- a-Ge₀.₄₉Si₀.₀₈Te₀.₂₉Se₀.₁₄: r2SCAN+rVV10 (remark: a learned potential made the glass) density 5.05 g/cm³
- CsSbS2 (R3m): DFT-PBEsol density 4.677 g/cm³, mean distance to the nearest neighbour 2.931 Å, lattice constant a 4.048 Å, lattice constant c 23.93 Å, mean distance from the Sb site to its 6 nearest neighbours 2.778 Å
- Tb2S3 (Pnma): DFT-r2SCAN density 6.31 g/cm³, energy above competing phases -38 meV/atom [expt.: density 6.28 g/cm³ (orthorhombic)]
- Co₄Ni₃Pt (P2/m): DFT-PBEsol density 11.34 g/cm³, mean distance to the nearest neighbour 2.448 Å, lattice constant a 4.343 Å, lattice constant b 2.524 Å, lattice constant c 8.237 Å, β of the conventional cell 100.0 °
- KRbLaYS₄ (P2/m): DFT-r2SCAN density 3.498 g/cm³, mean distance to the nearest neighbour 2.932 Å, lattice constant a 7.249 Å, lattice constant b 4.185 Å, lattice constant c 7.901 Å, β of the conventional cell 107.9 °
- orthorhombic perovskite bismuth indate (Pna2₁): DFT-r2SCAN density 8.73 g/cm³, energy above competing phases 29 meV/atom, cohesive energy 4.18 eV/atom
- a-Fe₀.₅₆B₀.₂₂P₀.₂₂: DFT-r2SCAN (remark: a learned potential made the glass) density 6.323 g/cm³, mean coordination 10.535, mean bond length 2.385 Å, formation energy -0.054 eV/atom
- PbSb2O6-type strontium metaantimonate: DFT-r2SCAN density 5.41 g/cm³, energy above competing phases -105 meV/atom, cohesive energy 4.71 eV/atom
- BeHg₆Te₇ (R3m): DFT-r2SCAN density 7.417 g/cm³, mean distance to the nearest neighbour 2.754 Å, lattice constant a 4.560 Å, lattice constant c 78.55 Å, mean distance from the Be site to its 4 nearest neighbours 2.637 Å
- Ba₃LaZr₂Ti₂N₈ (Pm): r2SCAN+rVV10 density 5.98 g/cm³, energy above competing phases 30 meV/atom, cohesive energy 6.07 eV/atom, states at Fermi level 0.20 per eV per atom
- KCuMnF₆ (P4₂/mmc): r2SCAN+U density 3.58 g/cm³, energy above competing phases 33 meV/atom
- Ba₈Pt₃Cu (R3̄m): optB86b-vdW density 5.56 g/cm³, energy above competing phases 21 meV/atom, states at Fermi level 0.73 per eV per atom
- LuTe₂ (P3̄m1): rev-vdW-DF2 density 7.39 g/cm³, energy above competing phases 162 meV/atom, states at Fermi level 0.76 per eV per atom
- Na₅AgAs₂ (P6₃/mmc): r2SCAN+rVV10 (remark: elastically unstable) density 3.13 g/cm³
- Ca₄Ru₂CoIrSn₈ (Cm): DFT-r2SCAN density 7.378 g/cm³, mean distance to the nearest neighbour 2.770 Å, lattice constant a 8.578 Å, lattice constant b 15.00 Å, lattice constant c 5.873 Å, β of the conventional cell 111.4 °
- Cs4CaCr3I12 (Im-3): r2SCAN+rVV10 density 4.74 g/cm³, energy above competing phases 26 meV/atom, cohesive energy 2.96 eV/atom
- Al₂S₃ (aluminum sulfide) (Cc): r2SCAN+rVV10 density 2.33 g/cm³, cohesive energy 4.59 eV/atom [expt.: Al2S3 (P61): cohesive energy 4.59 eV per atom (heats of formation); Al2S3 (wurtzite): density 2.55 g/cm³]
- NbPd₂Au (R3̄m): DFT-r2SCAN density 12.81 g/cm³, mean distance to the nearest neighbour 2.793 Å, lattice constant a 2.852 Å, lattice constant c 27.74 Å, mean distance from the Nb site to its 12 nearest neighbours 2.813 Å
- ZnGa4ON4 (Cmc21): DFT-r2SCAN density 6.01 g/cm³, energy above competing phases 4 meV/atom, cohesive energy 4.30 eV/atom
- Sr₂Pb₂SmCu₃O₈ (P4/mmm): DFT-r2SCAN density 7.60 g/cm³
- PbC₄O₄ (lead squarate) (I4/mcm): r2SCAN+rVV10 density 4.74 g/cm³, energy above competing phases 340 meV/atom, cohesive energy 5.78 eV/atom
- NbCo₂Si₂ (I4/mmm): DFT-PBEsol density 7.103 g/cm³, mean distance to the nearest neighbour 2.316 Å, mean distance from Co to its 4 nearest neighbours 2.198 Å
- InZr₂SiN₅ (P2₁/c): DFT-r2SCAN density 5.95 g/cm³, energy above competing phases 57 meV/atom, cohesive energy 5.94 eV/atom
- a-SiCaOxNy (Si:Ca = 66:34, O:N = 67:33): r2SCAN+rVV10 (remark: a learned potential made the glass) density 2.816 g/cm³, Young's modulus 102.593 GPa, mean coordination of the cations 4.701, mean bond length 2.004 Å, formation energy -2.480 eV/atom